Y5CuBi3 (space group P-62m) by r²SCAN+rVV10 -> states at the Fermi level 0.71 per eV per atom
AgPt2Mg3Y3 (space group #189) by DFT (r2SCAN) -> states at the Fermi level 0.77 per eV per atom
Ni9FeCr2 (space group #123) by DFT (r2SCAN) -> states at the Fermi level 0.96 per eV per atom
AuNiV6 (space group #200) by DFT (r2SCAN) -> states at the Fermi level 0.98 per eV per atom
Pd6Sr2SiB (space group #166) by DFT (r2SCAN) -> states at the Fermi level 0.37 per eV per atom
Zn3PdSr (space group #63) by DFT (r2SCAN) -> states at the Fermi level 0.42 per eV per atom
Zn2VTi3 (space group #123) by DFT (r2SCAN) -> states at the Fermi level 0.56 per eV per atom
EuZn2Ge2 (space group P4/nmm) by DFT (r2SCAN) -> states at the Fermi level 0.29 per eV per atom